First-principles data

Compound, Symmetry, Theory, Result
TlAg3Se2, C2/m, r²SCAN+rVV10, crystal density 8.20 g/cm³; signed distance to the hull of all other phases (positive above) 5 meV/atom; energy of cohesion 3.09 eV/atom
orthorhombic Lu3Zn11, Immm, r2SCAN, crystal density 8.82 g/cm³; signed distance to the hull of all other phases (positive above) 1 meV/atom; energy of cohesion 2.42 eV/atom; DOS at EF 0.40 per eV per atom
tetragonal CaEuSi4, I-4m2, r2SCAN, crystal density 4.09 g/cm³; signed distance to the hull of all other phases (positive above) 9 meV/atom; energy of cohesion 4.31 eV/atom; DOS at EF 0.31 per eV per atom
rhombohedral Tl2TaNb2S6, R32, rev-vdW-DF2, crystal density 6.75 g/cm³; DOS at EF 0.28 per eV per atom
CsVMoCl6, P3m1, r²SCAN+U, crystal density 2.87 g/cm³; signed distance to the hull of all other phases (positive above) 12 meV/atom
cubic AcPdSb, F-43m, r²SCAN+rVV10, crystal density 8.86 g/cm³; signed distance to the hull of all other phases (positive above) 109 meV/atom; energy of cohesion 4.84 eV/atom
tetragonal NaMgP, P4/nmm, r2SCAN, crystal density 2.04 g/cm³; signed distance to the hull of all other phases (positive above) -100 meV/atom; energy of cohesion 2.82 eV/atom
rhombohedral Na4BaSb2, R-3m, r²SCAN+rVV10, crystal density 3.61 g/cm³; signed distance to the hull of all other phases (positive above) 13 meV/atom; energy of cohesion 2.53 eV/atom